Calculated properties

We ran r2SCAN meta-GGA on Si3C (space group No. 115) and found that its orientation-averaged linear expansion coefficient α(300 K) is 3.0 ppm/K, its mean coefficient of linear thermal expansion from 300 to 1000 K is 4.4 ppm/K, its direction-averaged linear thermal expansivity at room temperature from a full quasi-harmonic calculation is 3.0 ppm/K, its electronic contribution to the CTE is -0.1 ppm/K, its thermodynamic Gruneisen parameter (300 K) is 0.58 and its thermal pressure coefficient γV at room temperature is 1.2 MPa/K.